First-principles data

Formula	Space group	Method	Result
CaZrPd<sub>2</sub>	#123	SevenNet-l3i5 (machine-learned potential)	volume of the conventional unit cell 83.65 Å³; number of atoms in the cell 4
YCoB4	Pbam	r2SCAN	conventional cell volume (24 atoms) 228.0 Å³
W<sub>5</sub>Ag	#65	HSE06	cell volume V 193.3 Å³; number of formula units Z 2
Cd2HgTe3	Imm2	PBEsol	volume of the conventional unit cell (Z = 2) 411.2 Å³